Computed values

formula, space group, case, method, remark, result, measured
"amorphous silicon aluminum yttrium oxynitride (Al/(Si+Al+Y) = 0.12, Y/(Si+Al+Y) = 0.07, N/(N+O) = 0.66)", -, -, r2SCAN+rVV10, a learned potential made the glass, minimum thermal conductivity κ_min at 300 K from the Cahill model 1.4 W/m-K; Cahill-Pohl minimum thermal conductivity at high temperature 2.0 W/m-K; longitudinal sound velocity 8.55 km/s; shear-wave velocity VS 4.85 km/s, -
amorphous C61Si26N13 at 2.732 g/cm³, -, -, r2SCAN+rVV10, a learned potential made the glass, "constant-volume specific heat (harmonic approximation, 100 K) 0.153 kJ/(kg K); constant-volume specific heat (harmonic approximation, 150 K) 0.309 kJ/(kg K); constant-volume specific heat (harmonic approximation, 200 K) 0.465 kJ/(kg K); constant-volume specific heat (harmonic approximation, 250 K) 0.607 kJ/(kg K); constant-volume specific heat (harmonic approximation, 300 K) 0.733 kJ/(kg K); constant-volume specific heat (harmonic approximation, 400 K) 0.933 kJ/(kg K)", -
RaSrCaSeO6, F-43m, -, HSE06, -, calculated min. direct gap 4.25 eV; calculated band-gap energy (incl. SOC) 4.24 eV; calculated minimum direct band gap with spin-orbit coupling 4.24 eV, -
double perovskite Sr2NiMoO6, I4/m, "Mo/Ni site exchange, charge: 0", r2SCAN+U, -, energy required to interchange two atoms on nearby lattice sites 2.66 eV, -
CaRh4P3, P4/mmm, -, r²SCAN, -, average partial charge on calcium by Bader partitioning 1.40 e; average partial charge on rhodium by Bader partitioning -0.18 e; average partial charge on phosphorus by Bader partitioning -0.23 e, -
KTlHfF6, P-31c, -, r2SCAN + spin-orbit coupling, -, magnitude of the valence-band spin splitting 0.00 meV; k-linear spin-splitting coefficient of the valence band 0.00 eV Å; spin-splitting energy ΔE (CB) 0.00 meV; CB spin-splitting coefficient α 0.00 eV Å, -
tungstenite (WS2), P63/mmc, W monovacancy, HSE06, -, ε(0/-) − Ev 0.25 eV; Ec − ε(0/-) 1.26 eV; ε(-/2-) − Ev 0.81 eV; Ec − ε(-/2-) 0.70 eV, -
LaCu3Zn2, Cmcm, -, r²SCAN, -, distance between nearest copper atoms 2.43 Å; shortest Cu–Zn bond length 2.47 Å; shortest La–Cu bond length 3.10 Å, -
Au2ZnGa3, Pn-3m, -, HSE12s, -, V/N 18.8 Å³ per atom, -
RbZnPO4, P21, -, HSE06, -, calculated electronic band gap 5.69 eV, -
CsV3O(PO4)(P2O7)2, Cm, -, r2SCAN+U, -, shortest P–O bond length 1.51 Å; shortest V–O bond length 1.79 Å; shortest Cs–O bond length 3.09 Å, -
Ag5(SeO4)F2, Amm2, -, r²SCAN, -, principal component of the electric field gradient at the selenium site 0.60 ×10²¹ V/m²; EFG asymmetry (Se) 0.77; principal component of the electric field gradient at the fluorine site 2.34 ×10²¹ V/m²; EFG asymmetry (F) 0.86, -
rhombohedral LaOF, R-3m, O on F's site, r2SCAN with HSE06 band edges, further charges may be stable, "no-phonon line energy for electron trapping by the defect in charge state 0 4.62 eV; relaxation energy E_rel (electron capture, initial charge 0) 1.32 eV; average vibrational quantum for electron capture by a centre of charge 0 40 meV; lower-bound estimate of the Huang–Rhys parameter S for electron trapping in charge state 0 33.5; classical NMP barrier (e⁻ capture, initial charge state 0) 2.05 eV; PL band maximum ħω_max for radiative capture of a CBM electron in charge state 0 3.30 eV", -
GeF2, Pnma, -, r2SCAN+rVV10, -, E_hull 28 meV/atom; cohesive energy Ec 4.14 eV/atom; mass density 3.97 g/cm3, "GeF2 (P212121): cohesive energy 4.19 eV per atom (heats of formation); GeF2 (orthorhombic, P212121): density 3.64 g/cm³ (298 K)"
Sc2YGaN4, R3m, keeping the Sc2InGaN4 lattice, PBEsol, -, low-frequency dielectric constant 46.2, -
Mn7Al2O6, C2/m, -, r²SCAN, -, V/N 12.2 Å³ per atom, -
Sc2InYN4, P4mm, -, PBEsol, -, elastic-constant Debye temperature TD 645.2 K, -
Heusler LiAg2Sn, Fm-3m, -, r²SCAN, -, 450 nm reflectance 52 %; 550 nm reflectance 39 %; 633 nm reflectance 20 %; 650 nm reflectance 21 %, -
Hf2Fe2Al, Immm, -, r²SCAN, -, "Drude plasma frequency 2.09 eV; Fermi velocity vF (rms) 2.34 ×10⁵ m/s; figure of merit ρ0λ 28.8 ×10⁻¹⁶ Ω m²; ωp,min 1.76 eV; maximum plasma energy ħω_p 2.32 eV; product of resistivity and electron mean free path along the most favourable axis 24.5 ×10⁻¹⁶ Ω m²", -
SrCaPt3Zn, R3m, -, r²SCAN, -, density of states within about 0.4 eV of the Fermi energy 0.333 states/eV per atom; maximum zone-centre phonon frequency ω_max of the modelled cell 218.4 cm⁻¹; Ca2Pt3Zn–Sr2Pt3Zn mixing energy (R-3m endmembers as reference) 8.260 meV/atom, -
Ba2GeO4, P21/c, "substitutional N on the O site, 4e (0.23, 0.18, 0.93)", r2SCAN with HSE06 band edges, -, photoluminescence linewidth at 300 K for recombination of a conduction-band electron with the defect in charge state 0 0.64 eV, -
YAgSe2, P3m1, -, r2SCAN+rVV10, -, shear modulus G 11.2 GPa; Young's modulus 31.5 GPa; Poisson's ratio σ 0.41; mass density 5.67 g/cm3; bulk modulus 60.2 GPa; universal anisotropy 6.5, "YAgSe2 (orthorhombic, AgErSe2 type, P212121): density 5.79 g/cm³ (X-ray density)"
InGe2NbO8, I-4m2, -, r²SCAN, -, ΔHf -2.07 eV/atom, -
Al8BC5, R-3m, -, r²SCAN, -, imaginary part of the interband dielectric function at 0.5 eV 14; imaginary part of the interband dielectric function at 0.75 eV 14; imaginary part of the interband dielectric function at 1 eV 7.0; imaginary part of the interband dielectric function at 1.25 eV 3.5; imaginary part of the interband dielectric function at 1.5 eV 1.9; imaginary part of the interband dielectric function at 2 eV 0.75, -